{"compound": "Li2CdSiSe4", "space_group": "I-42m", "method": "GGA-PBEsol", "average volume per atom [Å³ per atom]": 23.4}